NbMoO5 (Amm2) by HSEsol (remark: another spin order may be lower) → total spin moment 0.68 μB per formula unit
Sc$_{2}$Mn$_{4}$Al$_{3}$C$_{3}$ (Cmcm, orthorhombic) by GGA-PBE → total magnetic moment per formula unit 0.00 μB
Sr$_{2}$CdOsO$_{6}$ (Fm-3m, cubic) by GGA-PBEsol (remark: another spin order may be lower) → magnetic moment 2.0 μB per formula unit
Hf$_{3}$Ti$_{2}$Al$_{3}$ (P6$_{3}$/mcm, hexagonal) by r²SCAN → net moment 0.00 μB/formula unit
chalcopyrite lithium indium ditelluride by GGA-PBE → magnetic moment 0.00 μB per formula unit
GeSi2Te5 (P21/c) by HSE06+D3 → total spin moment 0.00 μB per formula unit
Cs$_{2}$LiTlF$_{6}$ (Fm-3m, cubic) by r²SCAN → net moment 0.00 μB per formula unit
Gd2Co3Ge5 (C2/c) by r²SCAN → net magnetic moment 0.00 μB/formula unit
Li$_{5}$BiS$_{4}$ (R3m, rhombohedral) by r²SCAN+rVV10 → net magnetic moment 0.00 μB per formula unit
Sc$_{3}$CoNi$_{2}$ (P4/mmm, tetragonal) by PBEsol+SOC → total spin moment 0.25 μB per formula unit
Mg$_{3}$Hg (Pm-3m, cubic) by r²SCAN → total magnetic moment per formula unit 0.00 μB
AgCuCoSn (F-43m, cubic) by DFT-LDA → magnetic moment per formula unit 0.00 μB
LaMgAl$_{11}$O$_{19}$ (lanthanum magnesium hexaluminate) (P6$_{3}$mc, hexagonal) by HSE → magnetic moment 0.00 μB/formula unit
PbCrF$_{6}$ (I4/m, tetragonal) by r²SCAN (remark: another spin order may be lower) → net moment 2.0 μB/formula unit
EuHCl (europium hydride chloride) (P4/nmm, tetragonal) by r²SCAN → total spin moment 7.00 μB per formula unit
AuCr$_{2}$MnO$_{4}$ (C2/m, monoclinic) by GGA-PBE (remark: another spin order may be lower) → net moment per formula unit 10.00 μB
Sr$_{2}$MnReSb$_{4}$ (I-4m2, tetragonal) by DFT-LDA (remark: another spin order may be lower) → magnetic moment per formula unit 2.67 μB
MnCoPtNi (Pmm2, orthorhombic) by GGA-PBE (remark: another spin order may be lower) → net moment 6.11 μB per formula unit
Mg4ThN4 (P2/c) by r²SCAN → total magnetic moment 0.00 μB/formula unit
Mn3(BO3)2 (Cc) by r²SCAN+U → net magnetic moment 0.00 μB per formula unit
Er$_{11}$Au$_{3}$ (P2$_{1}$/m, monoclinic) by r²SCAN (remark: 4f moments left out; the magnetic order is undecided) → total magnetic moment per formula unit 1.27 μB
CsLaHg$_{2}$Zn$_{2}$ (P-3m1, trigonal) by r²SCAN → magnetic moment per formula unit 0.00 μB
rutile osmium(IV) oxide by vdW-DF-cx → magnetic moment 0.00 μB per formula unit
Ti$_{4}$CoC$_{2}$ (Cmcm, orthorhombic) by r²SCAN → magnetic moment 0.00 μB/formula unit
In$_{3}$AsS$_{3}$ (Cm, monoclinic) by HSEsol → total spin moment per formula unit 0.00 μB
MnZnOTe (P3m1, trigonal) by HSE (remark: another spin order may be lower) → magnetic moment 5.00 μB/formula unit
CaCoOS (Cmc21) by HSE → total magnetic moment 0.00 μB per formula unit
Hf3Sn2O8 (P21/c) by r²SCAN → total spin moment per formula unit 0.00 μB
RbTlCuNbOTe$_{3}$ (P2$_{1}$/c, monoclinic) by r²SCAN → net magnetic moment 0.00 μB/formula unit
Mg(OH)F (magnesium hydroxide fluoride) (Pnma, orthorhombic) by HSE → magnetic moment 0.00 μB/formula unit
La4Co2Zn3 (P2/m) by r²SCAN → magnetic moment 0.00 μB per formula unit
Pd$_{3}$Pt$_{3}$SiBi$_{2}$ (P-62m, hexagonal) by DFT-LDA → total magnetic moment per formula unit 0.00 μB